Calculated properties

S in place of Ge at the interface of NiGe(101) on Ge(111), 1.79×10¹⁴ per cm² by HSE06 hybrid DFT (remark: an idealized interface; the same calculation in r2SCAN failed its lab check) -> electron Schottky barrier height 0.36 eV, ΦBp 0.39 eV
TlBiO3 in Pna2_1 by rev-vdW-DF2 -> density 9.93 g/cm³, energy relative to the most stable decomposition products 19 meV/atom
La2TaNb3Au4 in C222 by r2SCAN meta-GGA (remark: without LO-TO splitting) -> highest Γ-point phonon frequency 187 cm^-1
indium gallium zinc oxide in Cmcm, inner-shell 3d5/2 electrons of In atoms by HSE06 hybrid DFT -> core-level binding energy referenced to the VBM 439.61 eV
La4AgGeO in Cmcm by r2SCAN meta-GGA -> DOS at the Fermi level 0.63 per eV per atom
CrAs in P63/mmc by r2SCAN meta-GGA -> bulk modulus 103 GPa
TlAsTe2 in R3m, (11-20) facet, 6.2 Å film by HSE06 hybrid DFT -> calculated smallest direct gap 1.147 eV
Pt3Ge2 in Cmcm, neutral platinum vacancy, site 4c at 0 0.47 0.25, Pt-rich by r2SCAN meta-GGA -> E_f 0.77 eV
SrCa2Se3 in P-3m1 by DFT (PBEsol) -> bulk modulus 50 GPa
TlNiCrCl6 in P312 by HSE06 hybrid DFT -> calculated minimum direct band gap 3.41 eV, calculated band gap including spin-orbit coupling 3.34 eV
Ba2Ga7Sn in P-4m2 by r2SCAN meta-GGA -> formation energy from the elements -0.48 eV/atom
Zn3TeSe2 in Cc, free holes by r2SCAN + SOC -> 600 K Seebeck coefficient when doped to 1e+18 carriers per cubic centimeter 583 μV/K, 600 K Seebeck coefficient when doped to 1e+19 carriers per cubic centimeter 387 μV/K, 600 K Seebeck coefficient when doped to 1e+20 carriers per cubic centimeter 206 μV/K, 600 K Seebeck coefficient when doped to 1e+21 carriers per cubic centimeter 77 μV/K
CdTe0.886Se0.114 in F-43m, random alloy by HSE06 hybrid DFT -> calculated band-gap energy 1.51 eV
MnPd7 in Fm-3m by r2SCAN meta-GGA (remark: without LO-TO splitting) -> highest Γ-point phonon frequency 230 cm^-1
Zr6PtC4 in Cmcm by r2SCAN meta-GGA -> mean Bader basin volume V_Bader of Zr 13.1 Å3, mean Bader basin volume V_Bader of Pt 28.3 Å3, mean Bader basin volume V_Bader of C 15.1 Å3
CaV5O7 in P2_1/c by r2SCAN+U -> hole effective mass along [101] 1.6 m0, m*h,b 18 m0
La4AlSi3 in Pmm2 by r2SCAN meta-GGA -> elastic shear modulus 40.7 GPa, elastic modulus (E) 100 GPa, Poisson's ratio 0.23, density 5.15 g/cm³, incompressibility K 62.7 GPa, A^U 0.39
PbF4 in I4/mmm, +0.5% biaxial strain in the (001) plane by rev-vdW-DF2 -> frequency of the lowest Γ-point optical mode (negative values denote imaginary frequencies) 108.4 cm^-1
Pd2As in Cmc2_1 by r2SCAN meta-GGA -> hyperbolic window width 0.00 eV, average imaginary part of the interband relative permittivity (800–2500 nm) 49
C16H13ClO2S in P-1, fluorine substitutional on oxygen, site 2i at 0.31 0.68 0.3 by HSE06 hybrid DFT -> (+1/0) defect level above the top of the valence band 0.90 eV, (+1/0) defect level below the bottom of the conduction band 2.57 eV, (0/−1) defect level above the top of the valence band 1.65 eV, (0/−1) defect level below the bottom of the conduction band 1.83 eV
Mg5SeS4 in I4/mmm, S vacancy, site 4e at 0 0 0.1, in the growth that favours it most by r2SCAN with HSE06 band edges (remark: further charges may be stable) -> E_f(q = +2, EF = E_VBM) -3.44 eV, E_f(q = +1, EF = E_VBM) -1.21 eV, E_f(q = 0, EF = E_VBM) 1.42 eV
CrPaZrO6 in P-31c by r2SCAN+U -> density of states effective mass for electrons 2.6 m0, conduction band effective density of states Nc at 300 K 1.1e+20 cm^-3, energy difference from the first conduction band to the next with the same spin 0.19 eV, E_CBM(opposite spin) − E_CBM 0.58 eV, hole effective mass 3.6 m0, hole density-of-states effective mass 4.3 m0
La3BeVS7 in P6_3, (11-20) facet, La termination above LaS2 by r2SCAN meta-GGA -> surface energy per unit area 0.79 J/m²
Ca2AlGeP in P2_1/m by r2SCAN meta-GGA -> C11 69.8 GPa, C12 40.7 GPa, C13 42.9 GPa, C22 116 GPa, C23 21.1 GPa, C33 94.4 GPa
Al(SH)Se in Cm by r2SCAN+rVV10 -> Vzz(Al) -2.73 ×10²¹ V/m², asymmetry parameter η of the Al EFG tensor 0.17, abs(CQ) for Al 9.69 MHz, position of the highest-frequency peak in the aluminum NQR spectrum 2.89 MHz, Vzz(H) 2.04 ×10²¹ V/m², asymmetry parameter η of the H EFG tensor 0.09
SrMgPF in P4/nmm by rev-vdW-DF2 (remark: doubtful) -> harmonic average of the effective mass of holes over crystal directions 0.611 m0
Li3PaTi2Te6 in C2/m by r2SCAN+rVV10 -> distance between the nearest titanium and tellurium atoms 2.81 Å, distance between the nearest lithium and tellurium atoms 2.88 Å, distance between the nearest protactinium and tellurium atoms 3.00 Å
Sc3PtIn2 in Cmmm by r2SCAN meta-GGA -> formation energy from the elements -0.79 eV/atom
InGa2Al3Sb6 in P3m1 by r2SCAN meta-GGA -> atomic volume 30.2 Å3/atom
BaMo2(PO4)3 in R-3c by r2SCAN+U -> net magnetization 0.28 μ_B/atom
Fm-3m Mg2Ge(110) on Pm-3m Sr3BiN(110) by r2SCAN+rVV10 with HSE06 band edges -> conduction band offset (Mg2Ge relative to Sr3BiN) -0.42 eV
CaMn6AlGe5 in Cm by r2SCAN meta-GGA -> calculated band-gap energy 0.00 eV